DFT results

TiRuF6 [R-3] by r²SCAN+U -> E_above_hull 69 meV atom⁻¹, crystallographic density Dx 4.19 g/cc
Na3Bi2PuTe6 [C2/m] by r²SCAN+rVV10 -> spontaneous magnetization 0.15 T
La3RuTe2 [I4/mmm] by r²SCAN+rVV10 -> ρλ along the worst axis 141 ×10⁻¹⁶ Ω m²
PuCdK2S4 [P2/m] by hybrid DFT (HSE06) -> calculated E_gap 1.38 eV
MgSr2PoO6 [C2/m], neutral point defect Vac_Sr, 30 atoms/cell by r²SCAN+D3(BJ)-ATM -> total magnetization of the cell 2 μB, maximum site-projected spin moment 0.273 μB
AlTa5 [C2/m] by PET-OMat-S (machine-learned potential) -> minimum optical phonon frequency ω_min at the Γ point (imaginary modes negative) 71.46 1/cm
RuTa5 [Cmmm], +4.5% uniaxial deformation along [100], cell otherwise fixed by DFT (PBEsol) (remark: without LO-TO splitting) -> top zone-centre optical mode 186 1/cm
AuSrP [P-6m2] by MACE-MPA-0 (machine-learned potential) -> bulk modulus B0 64 GPa
rhombohedral B6P(0001) on a cubic HfO2(111) substrate by r²SCAN+rVV10 -> ideal work of separation (W_sep) 1.97 J/m², shortest nearest-neighbour distance across the interface 1.39 Å, interfacial dipole energy 1.30 eV
Ga6NiCe [P4/mmm] by DFT (r2SCAN) -> nearest-neighbour spacing d(Ga–Ga) 2.39 Å, dNN(Ni–Ga) 2.48 Å, dNN(Ce–Ga) 3.24 Å
C10H22N4O10 [C2] by r²SCAN+rVV10 -> calculated Eg (direct) 3.53 eV
CuTmSb2 [P4/nmm] by DFT (r2SCAN) -> dip position in the reflection spectrum 480 nm, reflectivity at the dip 47 %
BiGaBa2As [P21/m] by r²SCAN+rVV10 -> ⟨ε2^inter⟩ (800–2500 nm) 5.9
Ca4H6BrCl [C2/m], (010) biaxial strain, ε = +0.75% by HLE16 -> relative permittivity εr (electronic contribution, averaged over directions) 4.135, zero-frequency electronic refractive index (directional average) 2.033
Fe6LiGe4 [R-3m] by DFT (r2SCAN) -> shear elastic modulus 67.9 GPa, Young's modulus (Y) 173 GPa, Poisson's ratio 0.27, crystallographic density Dx 7.27 g/cc, bulk modulus B 125 GPa, elastic anisotropy (universal index) 0.80 [measured: Fe6LiGe4 (monoclinic, C2/m): density 7.1 g/cm³ (directly measured, not X-ray density)]
Sr2Au4Zn3In [P-4m2] by DFT (r2SCAN) -> bulk modulus B0 72 GPa